DFT results

crystal; space group; theory; Tc assuming an effective Coulomb repulsion μ* of 0.10 [K]; Tc assuming an effective Coulomb repulsion μ* of 0.16 [K]
tetradymite-type Hf2PTe2; R-3m; r²SCAN; 0.41; 0.00
MgPt3 intermetallic; Pm-3m; r²SCAN; 1.8; 0.57
LaOsSi3; I4mm; PBEsol with spin–orbit coupling; 1.7; 0.39
CaRuAsF; P4/nmm; r²SCAN; 0.00; 0.00